Cu<sub>3</sub>Zn<sub>2</sub> [C2/m]
functional: DFT (r2SCAN)
absorption cross section per unit volume of a small sphere in water from 400 to 700 nm: 25 μm²/μm³
absorption cross section per unit volume of a small sphere in water from 700 to 1350 nm: 0.59 μm²/μm³

K<sub>6</sub>HgS<sub>4</sub> [P6<sub>3</sub>mc]
functional: r2SCAN+rVV10
minimum mercury–sulfur bond distance d<sub>min</sub>: 2.60 Å
minimum potassium–sulfur bond distance d<sub>min</sub>: 3.08 Å

TlNa₂PTe₄ [I4̄2m, No. 121]
functional: DFT-PBEsol
remark: doubtful: it relaxed to a cell whose proportions differ from the given one's by over 8%
formation energy from the elements: -0.3 eV per atom

ZnMn<sub>2</sub>TiO<sub>6</sub> [R3], under biaxial strain of -1.5% in the (0001) plane
functional: revPBE0
maximum local spin moment: 4.307 μ_B

CsTeSe3 [P21/c]
functional: r2SCAN+rVV10 with HSE06 band edges
p-type pinning energy E<sub>pin</sub>(p) − E<sub>VBM</sub>: -0.65 eV

ordered Sn<sub>0.5</sub>Ge<sub>0.4</sub>Si<sub>0.1</sub> [Imm2], pressure: 2 GPa
functional: DFT-PBEsol
average DOS within approximately ±0.2 eV of the Fermi level: 0.085 states/eV per atom

ordered Sr<sub>0.5</sub>Ca<sub>0.5</sub>MgCl<sub>4</sub> [P2/m]
functional: r2SCAN + SOC
spin splitting of the valence band: 0.00 meV
spin-splitting parameter α of the valence band: 0.00 eV Å
spin splitting Δ<sub>CB</sub>: 0.00 meV
conduction band spin splitting parameter α<sub>c</sub>: 0.00 eV Å

tetragonal Ta<sub>2</sub>Se(001)/orthorhombic ZnSb(010) interface
functional: r2SCAN+rVV10
remark: this method failed a lab check: work of separation
work of separation per unit area: 0.36 J m-2

Rh(111) in contact with AlF<sub>3</sub>(01−12) (rhombohedral trifluoride type)
functional: r2SCAN+rVV10
interfacial distance: 2.15 Å

(H<sub>3</sub>O)Sc(H<sub>5</sub>O<sub>2</sub>)F<sub>5</sub>·2H<sub>2</sub>O [Pc]
functional: r2SCAN+rVV10
electron effective mass m*: 4.20 mₑ

TiHSeCl [R3m]
functional: r2SCAN+rVV10
hole effective mass m<sub>h</sub>* in the (001) plane: 0.74 mₑ
m<sub>h</sub>* (∥ c): 1.5 mₑ

beta-vanadium pentoxide, under biaxial strain of -1.2% in the (001) plane
functional: r2SCAN+D3(BJ)
largest O–ligand distance in the first coordination shell: 1.860 Å
out-of-plane strain ε<sub>⊥</sub> for the (001) orientation: 1.574 %

C<sub>18</sub>H<sub>18</sub>Br<sub>2</sub>O<sub>10</sub> [P-1]
functional: r2SCAN+rVV10
average Bader volume of C: 8.4 Å^3
average Bader volume of H: 4.7 Å^3
average Bader volume of O: 15.8 Å^3
average Bader volume of Br: 35.5 Å^3

PbZrO3 [P21/c], at 600 K
functional: DFT (r2SCAN)
percentage ratio of third-order to harmonic forces under classical thermal sampling: 22
4ph percentage of the scattering rate of heat-carrying modes: 14
wave-like tunneling share of κ<sub>L</sub> in percent: 38

YMgIr<sub>4</sub> [F-43m]
functional: DFT (r2SCAN)
cell volume per atom: 17 Å3/atom

CeCo12B6 [R-3m]
functional: DFT (r2SCAN)
electronic density of states at the Fermi level N(E<sub>F</sub>): 0.47 per eV per atom

Cs<sub>2</sub>Sc<sub>2</sub>Sb<sub>2</sub>S [I4/mmm]
functional: r2SCAN+rVV10
free-carrier plasma frequency: 1.20 eV
root-mean-square Fermi velocity: 2.46 ×10⁵ m/s
ρ<sub>0</sub> × λ: 99.6 ×10⁻¹⁶ Ω m²
lowest Drude plasma frequency: 0.57 eV
maximum Drude plasma frequency: 1.41 eV
ρλ product along the best axis: 77.5 ×10⁻¹⁶ Ω m²

trigonal Ge<sub>2</sub>As<sub>2</sub>Te<sub>5</sub>(0001)/hexagonal SrCuAs(11-20) interface, coincidence cell 2
functional: r2SCAN+rVV10
work of separation per unit area: 0.762 J m-2
shortest film–substrate distance: 2.60 Å
interface dipole potential step ΔV: 1.33 eV

ScHf<sub>2</sub>TiN<sub>4</sub> [Cmmm], (201)-oriented surface
functional: DFT-PBEsol
work function φ: 2.4 eV

Sr<sub>4</sub>O(SeO<sub>3</sub>)Se<sub>2</sub> [Pm]
functional: DFT (r2SCAN)
remark: has imaginary modes
most imaginary phonon frequency: -20 cm⁻¹
largest phonon frequency in the Brillouin zone: 772 cm⁻¹
maximum longitudinal phonon frequency at the Gamma point: 732 cm⁻¹

BeSiAsP [Cc], at a temperature of 300 K
functional: DFT (r2SCAN)
cutoff frequency for 50% of the phonon heat transport: 80 cm⁻¹
cutoff frequency for 90% of the phonon heat transport: 146 cm⁻¹

CsCeCl<sub>4</sub> [Cmcm]
functional: r2SCAN+U shifted to the HSE06 gap
refractive index n<sub>a</sub> at 589 nm: 1.55
real part of the refractive index for E ∥ b at 589 nm: 1.56
real part of the refractive index for E ∥ c at 589 nm: 1.57

ordered Mo<sub>0.5</sub>W<sub>0.5</sub> [Amm2]
functional: DFT (r2SCAN)
remark: doubtful
average DOS within approximately ±0.2 eV of the Fermi level: 0.448 states/eV per atom

GeCl<sub>2</sub> (germanium dichloride) [Pnma]
functional: HSE06+D3
highest Γ-point phonon frequency of the simulation cell: 456.8 cm⁻¹